First-principles data

## Mg7ZnNi16O32 [I-42m]
r²SCAN+U results
unit-cell volume: 1114 Å³
number of atoms in the cell: 112
volume per atom: 9.950 Å³

## PtRuMoTi [Pmmm, orthorhombic]
OFR2 results
unit-cell volume: 58.81 Å³
number of formula units Z: 1

## Ni2CoCu [P-6m2, hexagonal]
PET-OMat-S (machine-learned potential) results
unit-cell volume: 44.15 Å³
number of formula units Z: 1

## Mg3CrRh4 [P4/mmm]
r2SCAN results
unit-cell volume: 115.4 Å³
number of formula units Z: 1
volume per atom: 14.43 Å³

## AlGa2As3 [I-4m2]
GFN1-xTB (tight binding) results
unit-cell volume: 278.4 Å³
number of atoms in the cell: 12

## AuAg2RbS2 [C2/m, monoclinic]
HSE06 results
unit-cell volume (Z = 2): 372.7 Å³

## RbAu [Pm-3m]
PET-OMAD-S (machine-learned potential) results
unit-cell volume: 65.58 Å³
number of atoms in the cell: 2

## rutile cobaltous fluoride
CHGNet 0.3.0 (machine-learned potential) results
unit-cell volume: 72.59 Å³
number of formula units Z: 2
volume per atom: 12.10 Å³

## tantalum diarsenide [C2/m, monoclinic]
PBEsol results
unit-cell volume (12 atoms): 211.7 Å³

## TiCu2NaTe3 [R3m, rhombohedral]
r2SCAN results
unit-cell volume (hexagonal axes): 499.0 Å³
number of formula units Z: 3

## NbTa3Ga4O16 [I-42m, tetragonal]
MACE-MPA-0 (machine-learned potential) results
unit-cell volume: 603.8 Å³
number of atoms in the cell: 48

## B20 MnSi [P213]
PBEsol results
unit-cell volume (8 atoms): 89.41 Å³

## Cd2MgSeTe2 [Imm2, orthorhombic]
PET-OMat-S (machine-learned potential) results
unit-cell volume: 398.5 Å³
number of atoms in the cell: 12
volume per atom: 33.21 Å³

## Ce2IrGe [P21/m]
MACE-MPA-0 (machine-learned potential) results
unit-cell volume (8 atoms): 189.8 Å³
volume per atom: 23.73 Å³

## caustic potash [Cmc21, orthorhombic]
r²SCAN+rVV10 results
unit-cell volume: 158.8 Å³
number of atoms in the cell: 12

## ordered AlAs0.5Sb0.5 [R3m, rhombohedral]
PBEsol results
unit-cell volume (hexagonal axes): 312.5 Å³
number of atoms in the cell: 12